DFT results

Task: estimate the r2SCAN meta-GGA result for Y2ScPt7P3 [I-4m2].
Answer: atomic volume 17.0 A^3/atom

Task: estimate the r2SCAN+rVV10 result for C<sub>12</sub>H<sub>6</sub>N<sub>2</sub>S<sub>3</sub> [P-1].
Answer: E<sub>hull</sub> 272 meV per atom, E<sub>coh</sub> 5.32 eV atom⁻¹ and crystal density 1.65 g/cm³

Task: estimate the HSE06+D3 result for C<sub>4</sub>H<sub>5</sub>N<sub>3</sub>O<sub>2</sub> [P1].
Answer: calculated VBM–CBM gap 3.39 eV

Q: What does DFT (PBEsol) give for AgGa<sub>2</sub>In<sub>3</sub>S<sub>4</sub>Se<sub>4</sub> [P-4]?
A: The G<sub>Hill</sub> is 16.71 GPa, the Young's modulus (Voigt–Reuss–Hill average) is 43.11 GPa, the highest zone-center phonon frequency of the computed cell is 324.9 cm^-1, the ΔH<sub>mix</sub> relative to AgIn<sub>5</sub>S<sub>4</sub>Se<sub>4</sub> (P-42m) and AgGa<sub>5</sub>S<sub>4</sub>Se<sub>4</sub> (P-42m) is 0.843 meV per atom, the isotropic Poisson ratio (VRH) is 0.290 and the polycrystalline longitudinal elastic wave velocity v<sub>l</sub> is 3.376 km/s.